Calculations on AlInP$_2$(100) (P$\bar{4}$m2) [zincblende (110)] on AlInAs$_2$(100) (P$\bar{4}$m2) [zincblende (110)] with r²SCAN+rVV10 yield an interfacial separation energy per unit area of 2.02 J/m2, a shortest cross-interface distance d$_{min}$ of 2.39 Å and a dipole-induced energy shift at the interface of 0.04 eV.
Calculations on YF$_3$(010) (Pnma) on Ca$_4$As$_2$O(001) (I4/mmm) with r²SCAN+rVV10 yield a work of separation (WoS) of 0.468 J/m2, a shortest film–substrate distance of 2.32 Å and a dipole-induced potential shift at the interface of 0.339 eV.
With r²SCAN+rVV10, we obtain for Cmm2 V2MoO8(010) on Pnma Sn2S3(101) a work of separation (WoS) of 0.62 J/m2, a shortest film–substrate distance of 2.08 Å and a dipole-induced potential shift at the interface of 1.57 eV.
Calculations on P6422 TaSi2(0001) on Fm-3m Co(111) with r²SCAN+rVV10 yield a work of separation (WoS) of 4.87 J/m2, a shortest film–substrate distance of 2.30 Å and a Φ(TaSi$_2$) − Φ(Co) of -0.84 eV.
Calculations on Co(100) (Fm$\bar{3}$m) on ZnAs(100) (Pbca) with r²SCAN+rVV10 (remark: this method failed a lab check: work of separation) yield a work of separation (WoS) of 2.12 J/m2.
With r²SCAN+rVV10, we obtain for TaOsSe$_4$ in bilayer form (remark: this method failed a lab check: work of separation) a reversible work of separation per unit interface area of 0.354 J/m2.
With r²SCAN+rVV10, we obtain for W$_5$Si$_3$(101) (I4/mcm) on TiSb$_2$(112) (I4/mcm) a work of separation (WoS) of 2.65 J/m2, a shortest film–substrate distance of 2.56 Å and a Φ(W$_5$Si$_3$) − Φ(TiSb$_2$) of 0.27 eV.
Calculations on As$_2$Te$_3$(001) (C2/m) on Bi$_2$Te$_2$S(0001) (R$\bar{3}$m) with r²SCAN+rVV10 yield a work of separation (WoS) of 0.292 J/m2 and a shortest film–substrate distance of 3.41 Å.